Computed values

[DFT-r2SCAN] NaFeAs in P-62m: cell volume V (9 atoms) = 159.0 Å³
[DFT-r2SCAN] zirconium disilicide in Fddd: cell volume V = 398.1 Å³, number of atoms in the cell = 24